hybrid DFT (HSE06) predicts that C23H16S in P-1 has a calculated minimum direct band gap of 3.04 eV and a calculated Eg^SOC of 3.04 eV. r2SCAN+rVV10 gives Ba3GeO in Pm-3m a modulus of rigidity of 29.0 GPa, a Young modulus of 71.4 GPa, a Poisson's ratio σ of 0.23, a ρ of 5.45 g/cm^3, a B of 44.3 GPa and an AU of 0.07. hybrid DFT (HSE06) predicts that C16H48Si8 in P-1 has a calculated minimum direct band gap of 4.46 eV and a calculated Eg^SOC of 4.44 eV. r2SCAN with spin–orbit coupling predicts that electron carriers in AlB2-type zirconium diboride (remark: The undoped crystal's own electrons and holes change the coefficient by 10 μV/K or more up to 10²¹ per cm³ at 300 K, up to 10²¹ at 600 K and up to 10²¹ at 900 K, and the second set's often at heavier doping and lower temperature too. Those values hang on the overlap, and on giving electrons and holes the same relaxation time. r2SCAN can close a real gap. HSE06 gives these bands no gap) has a Seebeck coefficient S at T = 900 K and doping concentration 1e+18 cm⁻³ of -33 uV/K, a Seebeck coefficient S at T = 900 K and doping concentration 1e+19 cm⁻³ of -33 uV/K, a Seebeck coefficient S at T = 900 K and doping concentration 1e+20 cm⁻³ of -33 uV/K and a Seebeck coefficient S at T = 900 K and doping concentration 1e+21 cm⁻³ of -30 uV/K. r2SCAN+U with spin–orbit coupling predicts that electron carriers in As1 Co1 O4 in I4_1md has a highest power factor normalised by the relaxation time at 300 K with a Seebeck coefficient of magnitude no less than 100 microvolts per K of 19 ×10¹⁰ W/(m K² s). DFT (r2SCAN) gives Y6Ir5Zn in Immm a formation energy per atom of -0.80 eV/atom. r2SCAN+rVV10 predicts that Ir-193 Mossbauer data on C14H15F6IrO in P-1 has a chemical isomer shift of Ir relative to iridium metal of 0.77 mm/s. DFT (r2SCAN) gives yttrium oxyfluoride (YOF) in Pbca a Fröhlich coupling constant α for electrons of 4.50, an electron polaron binding energy of 318 meV, an electron polaron effective mass of 5.8 m0, a hole Fröhlich parameter αh of 5.19, a binding energy E_pol of a hole polaron of 372 meV and an effective LO phonon energy ħω_LO of 66 meV. vdW-DF2 gives MnFe2CoNi in Fmm2 a density of states within about 0.2 eV of the Fermi energy of 1.254 states/eV per atom, a spin polarization near EF of -1.94 % and a max. atomic spin moment ms of 2.098 μB. GW (G0W0 from r2SCAN) gives Cu1 O4 Y2 in Cmce a VBM quasiparticle weight Z of 0.68 and a quasiparticle residue at the bottom of the conduction band of 0.65. r2SCAN+rVV10 predicts that R-3m Tl2O(0001) on P63mc InN(0001)A has a work of separation of 1.29 J/m2 and a shortest nearest-neighbour distance across the interface of 2.43 angstrom. r2SCAN+rVV10 gives a vertical HfSe2/MoSTe heterostructure of monolayers (remark: unreliable, as it has next to no gap) an interlayer binding energy per unit area of 16.0 meV/Å^2 and an interlayer separation of 3.69 angstrom. DFT (r2SCAN) predicts that a (1 0 0)-oriented B2 TmTl surface (terminated by half a plane of Tm over Tl) has an outward relaxation of surface Tm atoms relative to the slab center of -0.38 angstrom. DFT (r2SCAN) predicts that La4 Sb3 in I-43d has a ΔSC of 0.41 meV, a superconducting gap spread of 20 %, a λL of 120 nm, a coherence length of 64 nm, an electronic heat capacity coefficient renormalised by electron-phonon coupling of 33 mJ/(K² mol of formula units) and a sum of the spin-up and spin-down DOS at the Fermi energy of 1.20 per eV per atom. DFT (r2SCAN) predicts that Ca1 Rh6 Si1 Sn3 in P-6m2 has an unscreened intraband plasma energy of 3.22 eV, a smallest principal Drude plasma energy ħω_p of 3.00 eV, a position of the lowest plasmon resonance of 15.94 eV, a localized surface plasmon resonance quality factor −ε1/ε2 at 633 nm of 0.04, a solar absorptivity of the opaque material of 43 % and a VLT (10 nm film) of 25 %. DFT (r2SCAN) gives O3-NaRhO2 an E_above_hull of 0.0 meV atom⁻¹, an E_coh per atom of 4.40 eV/atom and a ρ of 6.11 g/cm^3. DFT (r2SCAN) gives RhPt in R-3m a DOS at the Fermi level (SOC included) of 1.51 per eV per atom and a cohesive energy per atom with spin-orbit coupling (SOC) of 5.21 eV/atom. r2SCAN+rVV10 gives the hexagonal LiO(10-10)/rhombohedral MgCN2(01-12) interface a work of separation of 0.61 J/m2, a shortest nearest-neighbour distance across the interface of 1.91 angstrom and a dipole-induced potential shift at the interface of -1.28 eV. hybrid DFT (HSE06) predicts that La1 O19 Pa7 in P-6c2 has a calculated minimum direct band gap of 4.79 eV. DFT (r2SCAN) gives Sr2AgGa in P4/mmm a formation energy per atom of -0.30 eV/atom. DFT (r2SCAN) predicts that lithium tetrachloroaurate (LiAuCl4) in C2/c has an E_above_hull of 0.0 meV atom⁻¹, an E_coh per atom of 2.71 eV/atom, a ρ of 3.80 g/cm^3 and a ΔEf with SOC of -1.023 eV/atom. DFT (r2SCAN) gives Ag1 Au4 Ti1 in Pmmm a DOS at the Fermi level of 0.50 per eV per atom. r2SCAN+U shifted to the HSE06 gap gives Co1 Na4 O8 Rh3 in R-3m a long-wavelength refractive index of 2.27, an ε∞ of 5.14, a 589 nm refractive index of 2.38, an optical birefringence (λ → ∞) of 0.322, a refractive-index anisotropy at 589 nm of 0.383 and an Abbe's number of 14. DFT (r2SCAN) gives Ca1 Li1 Mg1 N3 Si1 in C2/m (at 300 K) a third-order force as a percentage of the second-order force for classical thermal displacements of 14, a % of heat-carrying phonon scattering from 4ph processes of 11 and a Wigner coherence term as a percentage of total κL of 11. DFT (r2SCAN) predicts that KGeON in Pca21 has a nitrogen electric field gradient (Vzz) of -7.28 ×10²¹ V/m², an EFG asymmetry parameter η at the N site of 0.07, a N quadrupolar coupling constant CQ (absolute value) of 3.60 MHz and a frequency of the uppermost N NQR line of 2.76 MHz. PET-OMat-S (machine-learned potential) gives Ag1 Mo1 Ni2 in I4/mmm a lowest optical phonon frequency at Γ (imaginary shown as negative) of 159.3 cm-1. DFT (r2SCAN) predicts that Cu1 Se2 Ti6 in P-62m has a real part of the dielectric function at 633 nm of -1.4 and an imaginary permittivity ε″ at 633 nm of 24. r2SCAN+rVV10 predicts that amorphous Ge15P15Se35Te35 (remark: a learned potential made the glass) has an average Ge Born effective charge Z* of 2.39 e, an average P Born effective charge Z* of 0.59 e, an average Se Born effective charge Z* of -1.23 e and an average Te Born effective charge Z* of -0.11 e. hybrid DFT (HSE06) gives the neutral copper vacancy (next to 1 Ca, 12 Cu and 1 Si) in Ca1 Cu11 Si1 in P-1 (26-atom cell, from the pure elements) (remark: doubtful: it includes the strain energy of another functional's geometry) a ΔEf of 0.83 eV. DFT (r2SCAN) gives hydrogen at an interstitial site in Heusler Ni2MnSn a binding energy of a single interstitial H atom of -0.69 eV, an effective volume of one added hydrogen atom of 4.4 Å3 and a H-induced change in net cell magnetic moment (one atom added) of 0.04 μB. DFT (r2SCAN) gives Ti2AgZn in P4/mmm a volume per atom of 16.2 Å^3/atom. PET-MAD-S 1.6 (machine-learned potential) predicts that Pd2 Sb1 Zr1 in P6_3/mmc has a formation energy per atom of -0.72 eV/atom.